Computed values

Formula & Symmetry & Case & Functional & Result \\
\hline
Be$_{2}$Si$_{2}$PSb$_{3}$ & C2 & - & WC & computed lowest direct bandgap 0.616 eV \\
Y$_{5}$As$_{4}$Se & Immm & - & r2SCAN & elastic constant C$_{44}$ 44.3 GPa; elastic constant C$_{55}$ 82.0 GPa; elastic constant C$_{66}$ 44.7 GPa \\
Pt$_{3}$O$_{4}$ & Pm$\bar{3}$n & - & HSE06 & computed E$_{g}$ 0.00 eV \\
TlMgIO$_{6}$ & P312 & - & r2SCAN & formation enthalpy -1.07 eV atom⁻¹ \\
Cs2KBi2Br9 & P-3m1 & - & r2SCAN+rVV10 & energy above the convex hull 28 meV atom⁻¹; cohesion energy 2.87 eV atom⁻¹; mass density 4.58 g/cm3; heat of formation with spin-orbit effects included -1.324 eV atom⁻¹ \\
C$_{14}$H$_{20}$O$_{4}$ & P$\bar{1}$ & - & r2SCAN+rVV10 & B/G ratio 2.20; speed of longitudinal sound waves 4.27 km/s; shear sound velocity 2.27 km/s; Debye velocity 2.54 km/s; Θ$_{D}$ 388 K; amorphous limit of the lattice thermal conductivity 1.3 W/m-K \\
Ti2Ir5Ga & P4/mmm & (101) surface & r2SCAN & vacuum work function 4.81 eV \\
Mg5Pd6Au & Immm & - & r2SCAN & imaginary part of the dielectric constant due to interband transitions at 0.5 eV 81; imaginary part of the dielectric constant due to interband transitions at 0.75 eV 39; imaginary part of the dielectric constant due to interband transitions at 1 eV 25; imaginary part of the dielectric constant due to interband transitions at 1.25 eV 17; imaginary part of the dielectric constant due to interband transitions at 1.5 eV 15; imaginary part of the dielectric constant due to interband transitions at 2 eV 12 \\
NiCo$_{3}$O$_{8}$ & R$\bar{3}$m & - & r2SCAN+U+rVV10 & shortest Co–O distance 1.86 angstrom; shortest Ni–O distance 1.86 angstrom \\
Hf5B2 & P-6m2 & - & r2SCAN & mass density 12.65 g/cm3; E$_{hull}$ (compound itself excluded from the hull) 45 meV atom⁻¹; cohesion energy 6.73 eV atom⁻¹; DOS at E$_{F}$ 0.70 per eV per atom \\
Ba$_{2}$Mg$_{3}$Zn & R$\bar{3}$m & - & HSE06 & wavenumber of the lowest-lying optical phonon at the Brillouin zone centre (negative if imaginary) 61.90 1/cm \\
PbMnVCl$_{6}$ & P$\bar{3}$1c & - & HSE06 & maximum magnitude of the atomic-sphere moment μ(Mn) 4.50 Bohr magnetons; maximum magnitude of the atomic-sphere moment μ(V) 2.50 Bohr magnetons \\